DFT results

Crystal  Symmetry  Theory  Result
La2Ir4InGe3  P-4m2, no. 115  r²SCAN  principal EFG component V_zz at the La site 6.99 ×10²¹ V/m²; lanthanum electric field gradient (EFG) asymmetry parameter 0.06; unsigned quadrupole coupling constant (QCC) of La 34.8 MHz; highest La NQR frequency 7.45 MHz; principal EFG component V_zz at the In site -7.03 ×10²¹ V/m²; indium electric field gradient (EFG) asymmetry parameter 0.00
Ba2Pt4ZnGe3  P-4m2, no. 115  r²SCAN  principal EFG component V_zz at the Ba site 2.65 ×10²¹ V/m²; barium electric field gradient (EFG) asymmetry parameter 0.96; unsigned quadrupole coupling constant (QCC) of Ba 15.1 MHz; highest Ba NQR frequency 8.66 MHz; principal EFG component V_zz at the Zn site 3.67 ×10²¹ V/m²; zinc electric field gradient (EFG) asymmetry parameter 0.00
PbVO3Cl  Pnma, no. 62  r2SCAN+rVV10  principal EFG component V_zz at the Pb site -4.95 ×10²¹ V/m²; lead electric field gradient (EFG) asymmetry parameter 0.25; principal EFG component V_zz at the V site 2.23 ×10²¹ V/m²; vanadium electric field gradient (EFG) asymmetry parameter 0.27; unsigned quadrupole coupling constant (QCC) of V 2.80 MHz; highest V NQR frequency 0.596 MHz
Li2VOF4  Cc, no. 9  r2SCAN+U  principal EFG component V_zz at the V site 3.35 ×10²¹ V/m²; vanadium electric field gradient (EFG) asymmetry parameter 0.39; unsigned quadrupole coupling constant (QCC) of V 4.21 MHz; highest V NQR frequency 0.889 MHz; principal EFG component V_zz at the O site -1.32 ×10²¹ V/m²; oxygen electric field gradient (EFG) asymmetry parameter 0.98
Rb2CoBr2F2  C2/m, no. 12  r2SCAN+U+rVV10  principal EFG component V_zz at the Rb site -0.63 ×10²¹ V/m²; rubidium electric field gradient (EFG) asymmetry parameter 0.90; unsigned quadrupole coupling constant (QCC) of Rb 2.03 MHz; highest Rb NQR frequency 1.14 MHz; principal EFG component V_zz at the Co site 10.0 ×10²¹ V/m²; cobalt electric field gradient (EFG) asymmetry parameter 0.26
SrCuSn3  I4mm, no. 107  r²SCAN  principal EFG component V_zz at the Sr site 0.52 ×10²¹ V/m²; strontium electric field gradient (EFG) asymmetry parameter 0.00; unsigned quadrupole coupling constant (QCC) of Sr 3.87 MHz; highest Sr NQR frequency 0.644 MHz; principal EFG component V_zz at the Cu site -1.14 ×10²¹ V/m²; copper electric field gradient (EFG) asymmetry parameter 0.00
CuInF5  C2/c, no. 15  r2SCAN+U  principal EFG component V_zz at the Cu site -23.1 ×10²¹ V/m²; copper electric field gradient (EFG) asymmetry parameter 0.29; unsigned quadrupole coupling constant (QCC) of Cu 123 MHz; highest Cu NQR frequency 62.2 MHz; principal EFG component V_zz at the In site -4.30 ×10²¹ V/m²; indium electric field gradient (EFG) asymmetry parameter 0.73
NbVO4  P21/c, no. 14  r2SCAN+U  principal EFG component V_zz at the Nb site 7.64 ×10²¹ V/m²; niobium electric field gradient (EFG) asymmetry parameter 0.54; unsigned quadrupole coupling constant (QCC) of Nb 59.1 MHz; highest Nb NQR frequency 9.61 MHz; principal EFG component V_zz at the V site -7.24 ×10²¹ V/m²; vanadium electric field gradient (EFG) asymmetry parameter 0.61
La3ScZn4  P4/mmm, no. 123  r²SCAN  principal EFG component V_zz at the Sc site 2.12 ×10²¹ V/m²; scandium electric field gradient (EFG) asymmetry parameter 0.00; unsigned quadrupole coupling constant (QCC) of Sc 11.3 MHz; highest Sc NQR frequency 2.42 MHz
tetragonal spinel cobalt manganite  -  r2SCAN+U  principal EFG component V_zz at the Co site -1.76 ×10²¹ V/m²; cobalt electric field gradient (EFG) asymmetry parameter 0.22; unsigned quadrupole coupling constant (QCC) of Co 17.9 MHz; highest Co NQR frequency 3.82 MHz; principal EFG component V_zz at the Mn site 1.72 ×10²¹ V/m²; manganese electric field gradient (EFG) asymmetry parameter 0.49
SrCuAg  I-4m2, no. 119  r²SCAN  principal EFG component V_zz at the Cu site 4.05 ×10²¹ V/m²; copper electric field gradient (EFG) asymmetry parameter 0.36; unsigned quadrupole coupling constant (QCC) of Cu 21.5 MHz; highest Cu NQR frequency 11.0 MHz; principal EFG component V_zz at the Ag site 9.21 ×10²¹ V/m²; silver electric field gradient (EFG) asymmetry parameter 0.24
Zr2Ir3Al  P63/mmc  r²SCAN  principal EFG component V_zz at the Zr site 3.00 ×10²¹ V/m²; zirconium electric field gradient (EFG) asymmetry parameter 0.00; unsigned quadrupole coupling constant (QCC) of Zr 12.8 MHz; highest Zr NQR frequency 3.83 MHz; principal EFG component V_zz at the Al site -2.73 ×10²¹ V/m²; aluminum electric field gradient (EFG) asymmetry parameter 0.00
Rb3Fe2S4  Pnma, no. 62  r2SCAN+rVV10  principal EFG component V_zz at the Fe site 8.58 ×10²¹ V/m²; iron electric field gradient (EFG) asymmetry parameter 0.27
C7H10CuN2O6  P-1, no. 2  r2SCAN+rVV10  principal EFG component V_zz at the Cu site -11.5 ×10²¹ V/m²; copper electric field gradient (EFG) asymmetry parameter 0.10; unsigned quadrupole coupling constant (QCC) of Cu 61.0 MHz; highest Cu NQR frequency 30.6 MHz
BaCu3Zn  P21/m  r²SCAN  principal EFG component V_zz at the Ba site -4.83 ×10²¹ V/m²; barium electric field gradient (EFG) asymmetry parameter 0.96; unsigned quadrupole coupling constant (QCC) of Ba 27.6 MHz; highest Ba NQR frequency 15.7 MHz; principal EFG component V_zz at the Zn site -5.43 ×10²¹ V/m²; zinc electric field gradient (EFG) asymmetry parameter 0.56
Ag2Cr3SbS8  R-3m, no. 166  r²SCAN  principal EFG component V_zz at the Ag site -3.16 ×10²¹ V/m²; silver electric field gradient (EFG) asymmetry parameter 0.00; principal EFG component V_zz at the Cr site -2.64 ×10²¹ V/m²; chromium electric field gradient (EFG) asymmetry parameter 0.08; unsigned quadrupole coupling constant (QCC) of Cr 9.59 MHz; highest Cr NQR frequency 4.80 MHz